Within r²SCAN+rVV10, Ac2RhBr (space group R-3m) is found to have a volume of the unit cell (hexagonal axes, 12 atoms) of 393.1 Å³.
Within vdW-DF-cx, β-Hg (space group I4/mmm) is found to have a volume of the unit cell of 49.20 Å³ and a number of atoms in the cell of 2.
Within hybrid DFT (HSE06), V5WRu4 (space group P4/mmm) is found to have a unit-cell volume of 133.6 Å³ and a number of atoms in the cell of 10.
C8F8 (space group I4_1/a) was studied in r²SCAN+rVV10, where its volume of the unit cell equals 1509 Å³ and its number of formula units Z equals 8.
CrGaV2O8 (space group C2/m) was studied in SevenNet-0 (machine-learned potential), where its conventional cell volume (Z = 2) equals 293.3 Å³ and its volume per atom equals 12.22 Å³.
In5Te2SeS2 (space group R-3m) was studied in DFT (PBEsol), where its cell volume V (hexagonal axes) equals 756.7 Å³, its number of formula units Z equals 3 and its volume per atom equals 25.22 Å³.
ordered AlSb0.5P0.5 (space group P-4m2) was studied in DFT (PBEsol), where its unit cell volume (4 atoms) equals 98.22 Å³ and its volume per atom equals 24.56 Å³.
Within DFT (r2SCAN), Zn2Ti3O8 (space group P4_332) is found to have a unit-cell volume (Z = 4) of 587.6 Å³.
LiPdBe4 (space group F-43m) was studied in DFT (r2SCAN), where its cell volume V equals 229.7 Å³, its number of formula units Z equals 4 and its volume per atom equals 9.570 Å³.
Within DFT (r2SCAN), Ti3N4 (space group C2/m) is found to have a cell volume V of 148.7 Å³ and a number of formula units Z of 2.
CaN2 (space group I4/mmm) was studied in DFT (r2SCAN), where its volume of the conventional unit cell equals 77.40 Å³ and its number of atoms in the cell equals 6.
Within r²SCAN+rVV10, FrTlI2Br2 (space group C2/c) is found to have a unit cell volume (Z = 4) of 1099 Å³.
Pd2Sn3 (space group P-3m1) was studied in SG4, where its conventional cell volume equals 104.4 Å³ and its number of atoms in the cell equals 5.
MgMn3STe3 (space group Amm2) was studied in PET-OMat-S (machine-learned potential) (remark: not the ground state), where its cell volume V (16 atoms) equals 479.4 Å³.
Heusler MnCo2Sb (space group Fm-3m) was studied in SevenNet-0 (machine-learned potential), where its unit cell volume equals 216.9 Å³ and its number of atoms in the cell equals 16.
Al4N2AsSb (space group Pmm2) was studied in BEEF-vdW, where its volume of the unit cell equals 135.4 Å³ and its number of formula units Z equals 1.
Within rVV10, SrMgSnSe4 (space group Fdd2) is found to have a unit cell volume of 6655 Å³ and a number of atoms in the cell of 224.
Within DFT (LDA), TiVCr4 (space group F-43m) is found to have a conventional cell volume of 292.7 Å³ and a number of atoms in the cell of 24.
Within DFT (PBEsol), HfAu2 (space group I4/mmm) is found to have a unit cell volume of 107.1 Å³ and a number of formula units Z of 2.
Mg3Rh4As (space group Im-3m) was studied in DFT (r2SCAN), where its unit cell volume (Z = 2) equals 226.7 Å³.
Within r²SCAN+rVV10, GaSiTe4 (space group I-4) is found to have a unit-cell volume of 376.4 Å³ and a number of atoms in the cell of 12.
Within PBE+U, Ba4Co2Sb2O9 (space group Fmmm) is found to have a unit-cell volume (68 atoms) of 1193 Å³.
Within DFT (r2SCAN), Cu3Sb (space group Cmcm) is found to have a volume of the unit cell of 279.4 Å³ and a number of formula units Z of 4.
ordered CdSe0.5Te0.5 (space group P2) was studied in MACE-MPA-0 (machine-learned potential), where its conventional cell volume (12 atoms) equals 351.9 Å³.
Within DFT (r2SCAN), Na7O2At3 (space group I4/mmm) is found to have a unit-cell volume of 577.2 Å³ and a number of formula units Z of 2.
HfSiC2 (space group P3m1) was studied in DFT (r2SCAN), where its unit-cell volume (Z = 1) equals 52.35 Å³.
Within DFT (r2SCAN), SiC (space group I2_12_12_1) is found to have a unit cell volume of 175.7 Å³ and a number of formula units Z of 8.
Within optPBE-vdW, CrAgTe4 (space group P2/m) (remark: not the ground state) is found to have a unit-cell volume (6 atoms) of 172.0 Å³.
Hf3Nb2N5 (space group R-3m) was studied in DFT (LDA), where its cell volume V (hexagonal axes, 30 atoms) equals 325.2 Å³ and its volume per atom equals 10.84 Å³.
KNbS3 (space group Amm2) was studied in SevenNet-0 (machine-learned potential) (remark: doubtful: it relaxed to a cell whose proportions differ from the given one's by over 8%), where its unit cell volume equals 254.4 Å³ and its number of atoms in the cell equals 10.
AgAu2Sn (space group F-43m) was studied in RPBE, where its unit cell volume (Z = 4) equals 327.9 Å³.
cubic RbCdF3 (space group Pm-3m) was studied in AM05, where its cell volume (5 atoms) equals 88.33 Å³.